When the (112̄0) face of Bi₂AsS (#166) (film 8.0 angstroms in thickness) is calculated with r2SCAN+SOC (remark: doubtful: it includes the strain energy of another functional's geometry), the surface energy is 0.30 J m-2.
When CaPt₂ZnAl (#119) is calculated with r²SCAN, the formation enthalpy is -0.93 eV per atom.
When Y₂Co₁₅Al₂ (#166) is calculated with r2SCAN + SOC, the anisotropy constant K is 0.57 MJ/m³, the E_MCA is 0.058 meV per magnetic atom, the anisotropy field B_a is 1.3 T, the magnetic hardness parameter κ is 0.76, the theoretical limit of the magnetic energy product (BH)_max is 248 kJ/m³ and the spin magnetisation is 1.12 T.
We ran LDA on Sr₂Rh (#225) and found that its formation enthalpy is -0.12 eV per atom.
When Na₃NbO₄ (#13) is calculated with r2SCAN+rVV10, the bulk modulus is 82 GPa.
When Bi₂ScIrO₈ (#65) is calculated with r²SCAN, the shear modulus G is 64.2 GPa, the modulus of elasticity in tension is 166 GPa, the transverse contraction ratio is 0.29, the density is 8.23 g cm⁻³, the bulk modulus B is 128 GPa and the universal anisotropy index A^U is 2.4.
When Nb₂AlC MAX phase (#194) is calculated with r²SCAN, the superconducting critical temperature T_c at μ* = 0.10 is 0.45 K and the superconducting critical temperature T_c at μ* = 0.16 is 0.00 K.
We ran rVV10 on SnPtS2Se2 (C2/m) (-1.6% uniaxial strain along [001]) and found that its average volume per atom is 23.7 Å³ per atom.
When BiCuS (#1) is calculated with r2SCAN + SOC (remark: The undoped crystal's own electrons and holes change the coefficient by 10 μV/K or more up to 10²¹ per cm³ at 300 K, up to 10²¹ at 600 K and up to 10²¹ at 900 K, and the second set's often at heavier doping and lower temperature too. Those values, of which some even have their sign reversed, hang on the overlap, and on giving electrons and holes the same relaxation time. r2SCAN can close a real gap. HSE06 gives these bands no gap), the intrinsic electrical conductivity in the most conductive direction divided by the relaxation time at 300 K is 60 ×10¹⁸ per Ω m s, the intrinsic electrical conductivity in the most conductive direction divided by the relaxation time at 600 K is 65 ×10¹⁸ per Ω m s, the intrinsic electrical conductivity in the most conductive direction divided by the relaxation time at 900 K is 72 ×10¹⁸ per Ω m s, the second-largest eigenvalue of the σ/τ tensor at zero doping and 300 K is 29 ×10¹⁸ per Ω m s, the second-largest eigenvalue of the σ/τ tensor at zero doping and 600 K is 32 ×10¹⁸ per Ω m s and the second-largest eigenvalue of the σ/τ tensor at zero doping and 900 K is 38 ×10¹⁸ per Ω m s.
We ran r²SCAN on Na₃Cd₂OsO₆ (#12) and found that its formation enthalpy is -1.49 eV per atom.
We ran r²SCAN on Zr₃BN (#148) and found that its average volume per atom is 15.7 Å³ per atom.
We ran HSE06 on LiY₁₅In₁₅AsO₄₈ (#1) and found that its calculated energy band gap is 4.11 eV.